First-principles data

BaGa2GeSe6 in P1 by r2SCAN (remark: signs depend on the cell's orientation) => second-harmonic coefficient (d13) -8.99 pm/V, second-harmonic coefficient (d33) 8.75 pm/V, second-harmonic coefficient (d31) -7.48 pm/V, second-harmonic coefficient (d14) -7.43 pm/V
orthorhombic Zn2GaO2N in Cmc21 by r2SCAN (remark: signs depend on the cell's orientation) => second-harmonic coefficient (d33) 6.79 pm/V, second-harmonic coefficient (d31) -3.19 pm/V, second-harmonic coefficient (d32) -2.93 pm/V